Compound & Space group & Case & Functional & Specific surface energy [J m⁻²] \\
\hline
Au$_5$ZrSc$_4$(110) slab & C2/m, monoclinic & - & DFT (r2SCAN) & 1.31 \\
Li2B2Se5 & Cmcm & (111) surface & r²SCAN+rVV10 & 0.20 \\